Simulation summary

formula	symmetry	theory	remark	result
PdIrTa$_{10}$	No. 2	PBEsol	-	unit cell volume (Z = 1) 204.3 Å³
Rh$_2$MgO$_6$	No. 162	PBEsol	-	unit cell volume (9 atoms) 94.99 Å³; volume per atom 10.55 Å³
Pt$_5$Y$_2$P$_2$	No. 123	PET-OMat-S (machine-learned potential)	-	unit cell volume 154.3 Å³; number of formula units Z 1; volume per atom 17.14 Å³
MoSe$_2$ (molybdenum(IV) selenide)	No. 205	HSE06	-	unit cell volume 246.7 Å³; number of atoms in the cell 12
CuAgC$_2$	No. 12	SOGGA	-	unit cell volume (Z = 2) 89.71 Å³
CsAg5Te3	P42/mnm	vdW-DF2	-	unit cell volume (Z = 4) 1155 Å³
LiScBr3	P-6c2	HSEsol	-	unit cell volume (10 atoms) 243.3 Å³
Ni$_4$PdCo	No. 99	HSE06	doubtful: the cell isn't fully relaxed	unit cell volume (6 atoms) 74.10 Å³; volume per atom 12.35 Å³
ScTlGeBr6	P312, trigonal	SevenNet-l3i5 (machine-learned potential)	-	unit cell volume (9 atoms) 327.9 Å³
Ga5BN4As2	P3m1	PBEsol	-	unit cell volume 160.7 Å³; number of formula units Z 1; volume per atom 13.39 Å³
Zn$_3$Se$_2$Te	No. 21	PET-OMAD-S+D3(BJ) (machine-learned potential)	-	unit cell volume (24 atoms) 560.8 Å³; volume per atom 23.37 Å³
InCu$_2$GaO$_4$	No. 164	MACE-MPA-0 (machine-learned potential)	-	unit cell volume 103.6 Å³; number of formula units Z 1; volume per atom 12.95 Å³
AlIn$_2$Y$_2$N$_5$	No. 166	r²SCAN	-	unit cell volume (hexagonal axes) 376.4 Å³; number of atoms in the cell 30
La$_2$SO$_6$	No. 15	PET-OMAD-S (machine-learned potential)	-	unit cell volume 519.1 Å³; number of atoms in the cell 36
Al$_8$Pt$_3$Ni	No. 221	HSE06	-	unit cell volume (12 atoms) 199.3 Å³; volume per atom 16.60 Å³
In2Ga2As3P	Pm	PET-OMat-S (machine-learned potential)	-	unit cell volume 206.5 Å³; number of atoms in the cell 8
HgCd6Se5Te2	R3m	PBEsol	-	unit cell volume (hexagonal axes) 1258 Å³; number of formula units Z 3
ZnAuCuGeS$_4$	No. 82	HSE06	-	unit cell volume 321.9 Å³; number of formula units Z 2
C15 Ir$_2$Ca	No. 227	r²SCAN	-	unit cell volume (Z = 8) 427.0 Å³
TaTi2InB	P4/mmm	PET-OMat-S (machine-learned potential)	-	unit cell volume 82.35 Å³; number of atoms in the cell 5
ScK$_2$CsP$_2$O$_8$	No. 164	HSE06	-	unit cell volume (14 atoms) 209.0 Å³; volume per atom 14.93 Å³
CS$_2$ (carbon bisulfide)	No. 136	r2SCAN+D3(BJ)	-	unit cell volume (Z = 2) 161.5 Å³
Pd8P	I4/mmm	r²SCAN	-	unit cell volume 263.3 Å³; number of atoms in the cell 18
Zn$_3$Mg$_3$S$_4$Se$_2$	No. 156	PET-MAD-S 1.6 (machine-learned potential)	-	unit cell volume 266.9 Å³; number of atoms in the cell 12; volume per atom 22.24 Å³
β-trigermanium tetranitride	No. 176	PBEsol	-	unit cell volume 173.0 Å³; number of formula units Z 2
SnSc$_2$Mg	No. 123	r²SCAN	-	unit cell volume (4 atoms) 88.94 Å³
InLaGe$_2$	No. 164	LDA	-	unit cell volume 190.9 Å³; number of atoms in the cell 8; volume per atom 23.87 Å³
Cr$_3$TiO$_6$	No. 146	r²SCAN	doubtful	unit cell volume (hexagonal axes) 297.8 Å³; number of formula units Z 3
In$_2$NBi	No. 156	SevenNet-l3i5 (machine-learned potential)	-	unit cell volume 194.8 Å³; number of formula units Z 2
Pb$_3$Ge$_7$C$_2$	No. 8	optB86b-vdW	-	unit cell volume 560.6 Å³; number of atoms in the cell 24
Ti$_2$CaSrO$_6$	No. 121	SevenNet-l3i5 (machine-learned potential)	-	unit cell volume 237.4 Å³; number of formula units Z 2; volume per atom 11.87 Å³
Ba2N2Cl	C2/c	r2SCAN+D3(BJ)-ATM	-	unit cell volume 466.5 Å³; number of formula units Z 4